{"compound": "Na8PbO6", "space_group": "R-3, no. 148", "method": "r²SCAN", "m* of holes parallel to the (001) plane [m0]": 10, "effective mass of holes in the c direction [m0]": 14}
{"compound": "Rb3HoEr2O6", "space_group": "C2/m, no. 12", "method": "r²SCAN", "m_h* (∥ a) [m0]": 1.9, "hole effective mass along b [m0]": 1.9, "effective hole mass along the ab-plane normal [m0]": 3.5}
{"compound": "Ba2PbO3", "space_group": "P-1, no. 2", "method": "r²SCAN", "hole eff. mass (27° from [111]) [m0]": 1.4, "hole eff. mass (6° from [01−1]) [m0]": 3.0, "hole eff. mass (14° from [1−1−1]) [m0]": 13}